Computed values

Crystal	Symmetry	Theory	Remark	Total magnetic moment [μB/formula unit]
CsBa3(CN2)(N3)F4	#67	r2SCAN+rVV10	-	0.00
Ba2LaRuO6	#2	rev-vdW-DF2	not the ground state	3.0
Li2Th(CN2)3	#151	r2SCAN meta-GGA	-	0.00
Fe4GeSi3	#146	DFT (PBE)	other calculations of this phase find no net moment	3.73
RbPuGeSe3	#11	r2SCAN+rVV10	-	5.00
LaMnAu2	#123	DFT (PBE)	another spin order may be lower	4.13
TmMg3	#221	r2SCAN meta-GGA	other calculations of this phase find no net moment	1.49
BaCaPCl	#160	r2SCAN+rVV10	-	0.00
CoNi4Al5	#156	PBEsol+SOC	another spin order may be lower	1.12
LuGaI	#164	r2SCAN+rVV10	-	0.00
Al2VO4	#5	HSE06 hybrid DFT	the magnetic order is undecided	0.00
NbFeB	#189	revPBE	doubtful	0.18
Al3GeSe2	P31m	r2SCAN meta-GGA	-	0.00
BiTeI	P3m1	r2SCAN+rVV10	-	0.00
KAlF4 (potassium aluminum tetrafluoride)	#127	r2SCAN+rVV10	-	0.00
Au4Al	#216	r2SCAN meta-GGA	-	0.00
Na2MgSn	#194	r2SCAN meta-GGA	-	0.00
Ca2CoPt3	#12	DFT (PBEsol)	-	0.00
Mn4Fe3In2	#2	r2SCAN meta-GGA	-	0.00
Zn2Pt2SnO8	#36	r2SCAN meta-GGA	-	0.00
Nb2Co5ZnB2	#127	r2SCAN meta-GGA	-	0.00
VReCl6	P31m	r2SCAN+rVV10	-	0.00
CrAsTe	#198	DFT (PBE)	-	3.0
Pt5Ga	P63/mcm	r2SCAN meta-GGA	-	0.00